Simulation summary

beta-TeO2 (Pbca) / r2SCAN / volume of the conventional unit cell: 382.1 Å³ / number of atoms in the cell: 24
Ba2MgS3 (Immm) / MACE-MPA-0 (machine-learned potential) / volume of the conventional unit cell (12 atoms): 341.4 Å³
MgSnO3 (Amm2) / r2SCAN / volume of the conventional unit cell: 166.5 Å³ / number of formula units Z: 2
IrNiCu₉Al (P3m1, no. 156) / PET-OMat-S (machine-learned potential) / volume of the conventional unit cell: 146.5 Å³ / number of formula units Z: 1
RbY₂ThSb₂Te₂ (R3̄m, no. 166) / r2SCAN+rVV10 / volume of the conventional unit cell (hexagonal axes, 24 atoms): 807.4 Å³
CoSO₄·H₂O (C2/c, no. 15) / r2SCAN+U / volume of the conventional unit cell: 354.6 Å³ / number of atoms in the cell: 36
HfSn₃O₈ (Cmmm, no. 65) / r2SCAN / volume of the conventional unit cell (Z = 2): 293.5 Å³
Sc₂RuCu (Fm3̄m, no. 225) / r2SCAN / volume of the conventional unit cell: 265.9 Å³ / number of atoms in the cell: 16
corundum-type Ti₂O₃ / MACE-MPA-0 (machine-learned potential) / volume of the conventional unit cell (hexagonal axes, Z = 6): 316.8 Å³ / volume per atom: 10.56 Å³
Li₄YOsO₆ (C2, no. 5) / r2SCAN / volume of the conventional unit cell (Z = 2): 247.9 Å³
Ca₂ScNbO₆ (Fm3̄m, no. 225) / SevenNet-l3i5 (machine-learned potential) / volume of the conventional unit cell: 532.4 Å³ / number of atoms in the cell: 40 / volume per atom: 13.31 Å³
B1 MgO / PBEsol / volume of the conventional unit cell (8 atoms): 74.87 Å³